DFT results

Calculations on Zr3Te4 (space group C2/m) with r2SCAN+rVV10 yield a ρλ product along the least favorable axis of 80.5 ×10⁻¹⁶ Ω m².
Calculations on HgZn2TeO6 (space group C2/c) with r²SCAN yield a mean atoms-in-molecules (AIM) charge on Hg of 1.10 e, a mean atoms-in-molecules (AIM) charge on Zn of 1.36 e, a mean atoms-in-molecules (AIM) charge on Te of 3.41 e and a mean atoms-in-molecules (AIM) charge on O of -1.21 e.
Calculations on wurtzite BeSe (space group P63mc) (+3% biaxial strain in the (11-20) plane) with r²SCAN yield a unit-cell edge length a of 3.714 angstrom, a lattice parameter c of 6.191 angstrom, a ρ of 4.037 g cm⁻³, an average distance from each atom to its closest neighbor of 2.252 angstrom, a min. Se–1NN distance of 2.252 angstrom and a distance from Se to its farthest first-shell neighbor of 2.307 angstrom. When unstrained BeSe (F-43m) is measured, the density is 4.32 g/cm³.
With r2SCAN+rVV10, we obtain for CrZrAs2 (space group P-3m1) a density of electronic states g(E) within roughly 0.4 eV on either side of the Fermi level of 0.422 states/eV per atom and a maximum local spin moment of 3.105 Bohr magnetons.
With WC, we obtain for Ge2Si3C3 (space group Amm2) a density of electronic states g(E) within roughly 0.4 eV on either side of the Fermi level of 0.118 states/eV per atom.
With r2SCAN with HSE06 band edges, we obtain for a zinc-on-magnesium antisite defect (ZnMg) in Mg3ZnS4 (space group P-43m) a number of unpaired spins in charge state +1 of 1 and a number of unpaired spins in charge state 0 of 0.00.
With r2SCAN with HSE06 band edges, we obtain for a titanium-on-magnesium antisite defect (TiMg) in karrooite (magnesium dititanate) (space group Cmcm) (remark: further charges may be stable) a zero-phonon line for hole capture in charge state +1 of 3.73 eV, a dFC (hole capture, initial charge state +1) of 0.82 eV, an average phonon energy for hole capture in charge state +1 of 82 meV, a HR factor S, lower limit (h⁺ capture, charge state +1) of 10.1, a classical barrier for nonradiative hole capture in charge state +1 of 2.56 eV and a PL peak position for radiative hole capture by the +1 charge state of 2.90 eV.
Calculations on TiNiCuSi2 (space group I-4m2) (on the lattice of ZrNiCuSi2) with r²SCAN yield a minimum optical phonon frequency ω_min at the Γ point (imaginary modes negative) of 138.6 cm⁻¹.
Calculations on V2Ni3Ga (space group Cmmm) with r²SCAN yield an average vanadium spin moment with its induced spin polarisation included of 2.14 Bohr magnetons.
Calculations on Ba8PdAu4 (space group R-3m) with r²SCAN yield a reflectance at 450 nm of 41 %, a reflectance at 550 nm of 58 %, a reflectance at 633 nm of 59 % and a reflectance at 650 nm of 59 %.
Calculations on TaNbB3 (space group Cmcm) with r²SCAN yield an imaginary part of the interband dielectric function at 0.5 eV of 86, an imaginary part of the interband dielectric function at 0.75 eV of 59, an imaginary part of the interband dielectric function at 1 eV of 46, an imaginary part of the interband dielectric function at 1.25 eV of 28, an imaginary part of the interband dielectric function at 1.5 eV of 22 and an imaginary part of the interband dielectric function at 2 eV of 18.
With r2SCAN+rVV10, we obtain for a-Ga0.5In0.27Sn0.23Ox (remark: a learned potential made the glass) a mass density of 6.14 g cm⁻³.
With r²SCAN, we obtain for calcium scandate (space group Cmcm) (at 600 K) a κL along a in a single 100 nm grain of 5.8 W/(m·K), an intragrain lattice thermal conductivity along b for a grain size of 100 nm of 4.1 W/(m·K) and an intragranular κ_lat along the c axis (grain size 100 nm) of 3.4 W/(m·K).
Calculations on Bi2NiMnO6 (space group C2/c) with r2SCAN+U yield an electric field gradient (EFG) Vzz at bismuth nuclei of -29.9 ×10²¹ V/m², a η of the EFG at Bi of 0.18, a modulus of the bismuth nuclear quadrupole coupling e²Qq/h of 305 MHz, a highest nuclear quadrupole resonance frequency of bismuth of 50.6 MHz, an electric field gradient (EFG) Vzz at nickel nuclei of -0.95 ×10²¹ V/m² and a η of the EFG at Ni of 0.16.
With r2SCAN+rVV10 shifted to the HSE06 gap, we obtain for silicon tetrafluoride (space group I-43m) an E_onset (direct absorption, α = 10/μm) of 11.40 eV, a direct-transition absorption coefficient α(589 nm) of 0.00 per μm and an ideal solar cell efficiency for a 0.5 μm thick absorber with direct absorption only of 0.0 %.
With r²SCAN, we obtain for Fe3Co2Sn (space group P-3m1) a net magnetic moment μ of 1.9 μ_B/atom.
Calculations on iron replacing magnesium (FeMg) in MgHg2S3 (space group Cmc21) with r2SCAN+rVV10 with HSE06 band edges (remark: further charges may be stable) yield a trap level Et − Ev (+/0) of 1.26 eV and a trap depth Ec − Et (+/0) of 0.49 eV.
With r²SCAN, we obtain for the (10-10) surface of ScGaO3 (space group P63cm) a surface formation energy of 1.4 J m-2.
Calculations on a-B0.53Al0.35Zn0.12O1.44 with r²SCAN (remark: a learned potential made the glass) yield a static k value of 6.264.
Calculations on a (001) slab of AgCu2VSe4 (space group P-42m) with r²SCAN (remark: may be polar) yield a surface formation energy of 0.5 J m-2.
With GW (G₀W₀@r2SCAN), we obtain for chlorine pentafluoride (space group Cmc21) a calculated energy gap of 7.8 eV.
Calculations on the (111) surface of Fe6AlGe (space group P4/mmm) with r²SCAN yield a surface formation energy of 2.1 J m-2.
With r2SCAN, for the best-conducting or the mean polarisation, we obtain for Sc3P2Te (space group P63/mmc) (remark: above a zero of ε1 at 0.82 eV that is too damped to count) a lowest plasmon energy ħω_p (highest-conductivity or averaged polarization) of 17.46 eV.
Calculations on Sc2ZrP3 (space group Pnma) with r²SCAN yield an imaginary part of the interband dielectric function at 0.5 eV of 22, an imaginary part of the interband dielectric function at 0.75 eV of 9.9, an imaginary part of the interband dielectric function at 1 eV of 8.8, an imaginary part of the interband dielectric function at 1.25 eV of 7.8, an imaginary part of the interband dielectric function at 1.5 eV of 7.8 and an imaginary part of the interband dielectric function at 2 eV of 9.0.